## 1T-MoTe2 (P-3m1)
PBEsol+DMFT results
max. long-lived d moment (PM state): 0.209 Bohr magnetons
instantaneous d-shell moment (maximum over sites): 1.871 Bohr magnetons
quasi-particle mass in units of the bare band mass: 1.199

## tetragonal Ni5GaAs (P4/mmm, No. 123), Si substitutional on As, site fraction 1/4
PBEsol+DMFT results
max. long-lived d moment (PM state): 0.078 Bohr magnetons
instantaneous d-shell moment (maximum over sites): 1.003 Bohr magnetons

## hexagonal Ru3Ir (P6_3/mmc, No. 194)
PBEsol+DMFT results
max. long-lived d moment (PM state): 0.083 Bohr magnetons
instantaneous d-shell moment (maximum over sites): 1.580 Bohr magnetons
quasi-particle mass in units of the bare band mass: 1.147

## YMnFeGe2 (I-4m2), +1.5% biaxial strain in the (001) plane
PBEsol+DMFT results
max. long-lived d moment (PM state): 2.380 Bohr magnetons
instantaneous d-shell moment (maximum over sites): 2.852 Bohr magnetons

## trigonal BaMnS2O8 (P321, No. 150), neutral O vacancy (4-fold site), periodic cell with 36 atoms
PBEsol+DMFT results
max. long-lived d moment (PM state): 4.861 Bohr magnetons
instantaneous d-shell moment (maximum over sites): 4.875 Bohr magnetons

## rhombohedral LiLa2FeO6 (R-3, No. 148), Pd substitutional on Fe, site fraction 1/4
PBEsol+DMFT results
remark: not the ground state
max. long-lived d moment (PM state): 2.817 Bohr magnetons
instantaneous d-shell moment (maximum over sites): 3.089 Bohr magnetons

## Rb2NiBr5 (I4mm)
PBEsol+DMFT results
max. long-lived d moment (PM state): 1.081 Bohr magnetons
instantaneous d-shell moment (maximum over sites): 1.432 Bohr magnetons

## hexagonal Mn3Ge (P6_3/mmc, No. 194), Si substitutional on Ge, site fraction 1/6
PBEsol+DMFT results
max. long-lived d moment (PM state): 1.542 Bohr magnetons
instantaneous d-shell moment (maximum over sites): 2.429 Bohr magnetons

## tetragonal ZrNi2Si2 (I4/mmm, No. 139)
PBEsol+DMFT results
max. long-lived d moment (PM state): 0.060 Bohr magnetons
instantaneous d-shell moment (maximum over sites): 0.966 Bohr magnetons
quasi-particle mass in units of the bare band mass: 1.143

## CrSbF6 (R-3)
PBEsol+DMFT results
max. long-lived d moment (PM state): 2.949 Bohr magnetons
instantaneous d-shell moment (maximum over sites): 3.034 Bohr magnetons

## orthorhombic Mn3B4 (Immm, No. 71), at 8 GPa
PBEsol+DMFT results
max. long-lived d moment (PM state): 1.378 Bohr magnetons
instantaneous d-shell moment (maximum over sites): 2.281 Bohr magnetons
quasi-particle mass in units of the bare band mass: 3.500

## orthorhombic MgNi2O4 (Cmcm, No. 63)
PBEsol+DMFT results
max. long-lived d moment (PM state): 0.834 Bohr magnetons
instantaneous d-shell moment (maximum over sites): 1.410 Bohr magnetons

## Co2Ni3Si10 (I4/mmm), Sb substituting for Si (site 3 of 3), 5% Sb
PBEsol+DMFT results
max. long-lived d moment (PM state): 0.030 Bohr magnetons
instantaneous d-shell moment (maximum over sites): 1.283 Bohr magnetons

## tetragonal Mo2Mn (I4/mmm, No. 139)
PBEsol+DMFT results
remark: not the ground state
max. long-lived d moment (PM state): 1.776 Bohr magnetons
instantaneous d-shell moment (maximum over sites): 2.641 Bohr magnetons
quasi-particle mass in units of the bare band mass: 2.938

## monoclinic Y2VFeO2Se4 (C2/m, No. 12)
PBEsol+DMFT results
max. long-lived d moment (PM state): 2.092 Bohr magnetons
instantaneous d-shell moment (maximum over sites): 2.404 Bohr magnetons

## hexagonal Nb2SiC (P6_3/mmc, No. 194), biaxially strained by -1% in the (0001) plane
PBEsol+DMFT results
max. long-lived d moment (PM state): 0.038 Bohr magnetons
instantaneous d-shell moment (maximum over sites): 1.687 Bohr magnetons
quasi-particle mass in units of the bare band mass: 1.056

## MnPt7 (I4/mmm), +0.75% uniaxial strain along [001]
PBEsol+DMFT results
max. long-lived d moment (PM state): 4.160 Bohr magnetons
instantaneous d-shell moment (maximum over sites): 4.240 Bohr magnetons

## LaScPd2Ga2, slab cut parallel to the (10-10) plane, about 12 Å thick, with aluminum in place of the outermost gallium
PBEsol+DMFT results
max. long-lived d moment (PM state): 0.024 Bohr magnetons
instantaneous d-shell moment (maximum over sites): 0.778 Bohr magnetons
quasi-particle mass in units of the bare band mass: 1.005

## Zr3Mo3N4 (R32)
PBEsol+DMFT results
max. long-lived d moment (PM state): 0.106 Bohr magnetons
instantaneous d-shell moment (maximum over sites): 1.732 Bohr magnetons
quasi-particle mass in units of the bare band mass: 1.078

## tetragonal NiCo6Ag (P4/mmm, No. 123), at 3 GPa
PBEsol+DMFT results
max. long-lived d moment (PM state): 1.400 Bohr magnetons
instantaneous d-shell moment (maximum over sites): 1.791 Bohr magnetons
quasi-particle mass in units of the bare band mass: 3.537

## monoclinic RuWO5 (C2/c, No. 15)
PBEsol+DMFT results
max. long-lived d moment (PM state): 0.116 Bohr magnetons
instantaneous d-shell moment (maximum over sites): 1.342 Bohr magnetons
quasi-particle mass in units of the bare band mass: 1.111

## La2PdCuSb2O2 (P-4m2)
PBEsol+DMFT results
max. long-lived d moment (PM state): 0.020 Bohr magnetons
instantaneous d-shell moment (maximum over sites): 0.723 Bohr magnetons
quasi-particle mass in units of the bare band mass: 1.010

## orthorhombic Ca2PdO4 (Cmmm, No. 65)
PBEsol+DMFT results
max. long-lived d moment (PM state): 0.000 Bohr magnetons
instantaneous d-shell moment (maximum over sites): 1.107 Bohr magnetons

## L12 CrPt3 (Pm-3m), Au substituting for Cr, 1 in 8
PBEsol+DMFT results
max. long-lived d moment (PM state): 3.539 Bohr magnetons
instantaneous d-shell moment (maximum over sites): 3.779 Bohr magnetons